With r2SCAN+rVV10, we obtain for La4PCl5 (space group C2/m) a La 5d projected DOS at the Fermi level (states/eV per La atom) of 0.71, a La 4f projected DOS at the Fermi level (states/eV per La atom) of 0.12, a P 3p projected DOS at the Fermi level (states/eV per P atom) of 0.036 and a Cl 3p projected DOS at the Fermi level (states/eV per Cl atom) of 0.036.

With r2SCAN, we obtain for Cu2MgSc2 (space group P4/mbm) a Sc 3d projected DOS at the Fermi level (states/eV per Sc atom) of 1.55 and a Cu 3d projected DOS at the Fermi level (states/eV per Cu atom) of 0.089.

With r2SCAN, we obtain for Ru2Ag3LiO6 (space group C2/m) an Ag 4d projected DOS at the Fermi level (states/eV per Ag atom) of 0.009, a Ru 4d projected DOS at the Fermi level (states/eV per Ru atom) of 0.49 and an O 2p projected DOS at the Fermi level (states/eV per O atom) of 0.041.

With r2SCAN, we obtain for Pd4Ag3 (space group I4/mmm) a Pd 4d projected DOS at the Fermi level (states/eV per Pd atom) of 0.77 and an Ag 4d projected DOS at the Fermi level (states/eV per Ag atom) of 0.052.

With r2SCAN+rVV10, we obtain for ScCa3Te4 (space group Cmmm) a Ca 3d projected DOS at the Fermi level (states/eV per Ca atom) of 0.23, a Sc 3d projected DOS at the Fermi level (states/eV per Sc atom) of 1.74, a Te 5s projected DOS at the Fermi level (states/eV per Te atom) of 0.002 and a Te 5p projected DOS at the Fermi level (states/eV per Te atom) of 0.036.

Calculations on Au3Ir2Hf3 (space group P-62m) with r2SCAN yield a Hf 5d projected DOS at the Fermi level (states/eV per Hf atom) of 0.72, an Ir 5d projected DOS at the Fermi level (states/eV per Ir atom) of 0.20 and an Au 5d projected DOS at the Fermi level (states/eV per Au atom) of 0.12.

With r2SCAN, we obtain for PtPd5Mn2 (space group Pbam) a Mn 3d projected DOS at the Fermi level (states/eV per Mn atom) of 0.23, a Pd 4d projected DOS at the Fermi level (states/eV per Pd atom) of 0.82 and a Pt 5d projected DOS at the Fermi level (states/eV per Pt atom) of 0.97.

Calculations on In3Ag8Sr (space group R3m) with r2SCAN yield a Sr 4d projected DOS at the Fermi level (states/eV per Sr atom) of 0.65, an Ag 4d projected DOS at the Fermi level (states/eV per Ag atom) of 0.064, an In 5s projected DOS at the Fermi level (states/eV per In atom) of 0.10 and an In 5p projected DOS at the Fermi level (states/eV per In atom) of 0.93.

Calculations on AuPt2Sr4 (space group R-3m) with r2SCAN yield a Sr 4d projected DOS at the Fermi level (states/eV per Sr atom) of 0.65, a Pt 5d projected DOS at the Fermi level (states/eV per Pt atom) of 0.14 and an Au 5d projected DOS at the Fermi level (states/eV per Au atom) of 0.018.

With r2SCAN+rVV10, we obtain for In4GeS3 (space group Pmmn) an In 5s projected DOS at the Fermi level (states/eV per In atom) of 0.15, an In 5p projected DOS at the Fermi level (states/eV per In atom) of 0.11, a Ge 4s projected DOS at the Fermi level (states/eV per Ge atom) of 0.050, a Ge 4p projected DOS at the Fermi level (states/eV per Ge atom) of 0.11 and a S 3p projected DOS at the Fermi level (states/eV per S atom) of 0.081.

With r2SCAN, we obtain for CuZr4 (space group I4/m) a Zr 4d projected DOS at the Fermi level (states/eV per Zr atom) of 1.11 and a Cu 3d projected DOS at the Fermi level (states/eV per Cu atom) of 0.14.

With r2SCAN+rVV10, we obtain for La4SbAsSe2 (space group P2/m) a Se 4p projected DOS at the Fermi level (states/eV per Se atom) of 0.054.

With r2SCAN, we obtain for Ga6Mg2La (space group P6/mmm) a La 5d projected DOS at the Fermi level (states/eV per La atom) of 0.84, a La 4f projected DOS at the Fermi level (states/eV per La atom) of 0.093, a Ga 4s projected DOS at the Fermi level (states/eV per Ga atom) of 0.026 and a Ga 4p projected DOS at the Fermi level (states/eV per Ga atom) of 0.32.

Calculations on Mg3MnIr2 (space group Fd-3m) with r2SCAN yield a Mn 3d projected DOS at the Fermi level (states/eV per Mn atom) of 0.17 and an Ir 5d projected DOS at the Fermi level (states/eV per Ir atom) of 0.24.

Calculations on Ga2Rh5Ca2Sb (space group P4/mbm) with r2SCAN yield a Ca 3d projected DOS at the Fermi level (states/eV per Ca atom) of 0.13, a Rh 4d projected DOS at the Fermi level (states/eV per Rh atom) of 0.45, a Ga 4s projected DOS at the Fermi level (states/eV per Ga atom) of 0.021, a Ga 4p projected DOS at the Fermi level (states/eV per Ga atom) of 0.23, a Sb 5s projected DOS at the Fermi level (states/eV per Sb atom) of 0.059 and a Sb 5p projected DOS at the Fermi level (states/eV per Sb atom) of 0.28.

Calculations on A15 Ti3Sb with r2SCAN yield a Ti 3d projected DOS at the Fermi level (states/eV per Ti atom) of 0.76, a Sb 5s projected DOS at the Fermi level (states/eV per Sb atom) of 0.004 and a Sb 5p projected DOS at the Fermi level (states/eV per Sb atom) of 0.065.

With r2SCAN, we obtain for MnCr2Si6 (space group C222) a Cr 3d projected DOS at the Fermi level (states/eV per Cr atom) of 0.61, a Mn 3d projected DOS at the Fermi level (states/eV per Mn atom) of 0.67 and a Si 3p projected DOS at the Fermi level (states/eV per Si atom) of 0.063.

Calculations on quadruple perovskite Cr4Cu3CeO12 with r2SCAN+U yield a Ce 5d projected DOS at the Fermi level (states/eV per Ce atom) of 0.014, a Ce 4f projected DOS at the Fermi level (states/eV per Ce atom) of 0.14, a Cu 3d projected DOS at the Fermi level (states/eV per Cu atom) of 0.25, a Cr 3d projected DOS at the Fermi level (states/eV per Cr atom) of 0.076 and an O 2p projected DOS at the Fermi level (states/eV per O atom) of 0.092.

With r2SCAN+rVV10, we obtain for Cs2In2Cl5 (space group Imma) an In 5s projected DOS at the Fermi level (states/eV per In atom) of 0.21, an In 5p projected DOS at the Fermi level (states/eV per In atom) of 0.057 and a Cl 3p projected DOS at the Fermi level (states/eV per Cl atom) of 0.048.

With r2SCAN, we obtain for ScAgGe2 (space group P4/mmm) a Sc 3d projected DOS at the Fermi level (states/eV per Sc atom) of 0.64, an Ag 4d projected DOS at the Fermi level (states/eV per Ag atom) of 0.079, a Ge 4s projected DOS at the Fermi level (states/eV per Ge atom) of 0.057 and a Ge 4p projected DOS at the Fermi level (states/eV per Ge atom) of 0.37.

Calculations on AlRu5Sc4 (space group P4/mmm) with r2SCAN yield a Sc 3d projected DOS at the Fermi level (states/eV per Sc atom) of 0.34, a Ru 4d projected DOS at the Fermi level (states/eV per Ru atom) of 1.09 and an Al 3p projected DOS at the Fermi level (states/eV per Al atom) of 0.20.

With r2SCAN, we obtain for CuPdRhSc (space group Pmmm) a Sc 3d projected DOS at the Fermi level (states/eV per Sc atom) of 0.33, a Rh 4d projected DOS at the Fermi level (states/eV per Rh atom) of 0.66, a Pd 4d projected DOS at the Fermi level (states/eV per Pd atom) of 0.19 and a Cu 3d projected DOS at the Fermi level (states/eV per Cu atom) of 0.13.

Calculations on NpMgK2O6 (space group Fm-3m) with r2SCAN yield a Np 6d projected DOS at the Fermi level (states/eV per Np atom) of 0.003, a Np 5f projected DOS at the Fermi level (states/eV per Np atom) of 0.54 and an O 2p projected DOS at the Fermi level (states/eV per O atom) of 1.39.

With r2SCAN, we obtain for AlCuRhSc (space group F-43m) a Sc 3d projected DOS at the Fermi level (states/eV per Sc atom) of 0.61, a Rh 4d projected DOS at the Fermi level (states/eV per Rh atom) of 0.53, a Cu 3d projected DOS at the Fermi level (states/eV per Cu atom) of 0.15 and an Al 3p projected DOS at the Fermi level (states/eV per Al atom) of 0.50.

With r2SCAN, we obtain for Ag3Ba4Te (space group Pm) a Ba 5d projected DOS at the Fermi level (states/eV per Ba atom) of 0.84, an Ag 4d projected DOS at the Fermi level (states/eV per Ag atom) of 0.024, a Te 5s projected DOS at the Fermi level (states/eV per Te atom) of 0.028 and a Te 5p projected DOS at the Fermi level (states/eV per Te atom) of 0.15.

With r2SCAN+U, we obtain for Cr2BiCaO6 (space group Pmn21) a Ca 3d projected DOS at the Fermi level (states/eV per Ca atom) of 0.010, a Bi 6s projected DOS at the Fermi level (states/eV per Bi atom) of 0.011, a Bi 6p projected DOS at the Fermi level (states/eV per Bi atom) of 0.028, a Cr 3d projected DOS at the Fermi level (states/eV per Cr atom) of 0.40 and an O 2p projected DOS at the Fermi level (states/eV per O atom) of 0.11.

With r2SCAN+rVV10, we obtain for Hg2GePo4 (space group I-4) a Hg 5d projected DOS at the Fermi level (states/eV per Hg atom) of 0.001, a Ge 4s projected DOS at the Fermi level (states/eV per Ge atom) of 0.00, a Ge 4p projected DOS at the Fermi level (states/eV per Ge atom) of 0.001 and a Po 6p projected DOS at the Fermi level (states/eV per Po atom) of 0.012.

Calculations on Co2YLaGe4 (space group Amm2) with r2SCAN yield a La 5d projected DOS at the Fermi level (states/eV per La atom) of 0.39, a La 4f projected DOS at the Fermi level (states/eV per La atom) of 0.072, an Y 4d projected DOS at the Fermi level (states/eV per Y atom) of 0.41, a Co 3d projected DOS at the Fermi level (states/eV per Co atom) of 0.69, a Ge 4s projected DOS at the Fermi level (states/eV per Ge atom) of 0.031 and a Ge 4p projected DOS at the Fermi level (states/eV per Ge atom) of 0.20.

With r2SCAN+rVV10, we obtain for BiAg6Cl12 (space group R-3) an Ag 4d projected DOS at the Fermi level (states/eV per Ag atom) of 0.76, a Bi 6s projected DOS at the Fermi level (states/eV per Bi atom) of 0.025, a Bi 6p projected DOS at the Fermi level (states/eV per Bi atom) of 0.040 and a Cl 3p projected DOS at the Fermi level (states/eV per Cl atom) of 0.55.

Calculations on SnNb2Zr (space group Cmcm) with r2SCAN yield a Zr 4d projected DOS at the Fermi level (states/eV per Zr atom) of 0.84, a Nb 4d projected DOS at the Fermi level (states/eV per Nb atom) of 0.93, a Sn 5s projected DOS at the Fermi level (states/eV per Sn atom) of 0.010 and a Sn 5p projected DOS at the Fermi level (states/eV per Sn atom) of 0.14.

Calculations on CuFe5Ti6 (space group Immm) with r2SCAN yield a Ti 3d projected DOS at the Fermi level (states/eV per Ti atom) of 0.59, a Fe 3d projected DOS at the Fermi level (states/eV per Fe atom) of 0.70 and a Cu 3d projected DOS at the Fermi level (states/eV per Cu atom) of 0.28.

Calculations on Ag2PdMg8 (space group C2/m) with r2SCAN yield a Pd 4d projected DOS at the Fermi level (states/eV per Pd atom) of 0.12 and an Ag 4d projected DOS at the Fermi level (states/eV per Ag atom) of 0.022.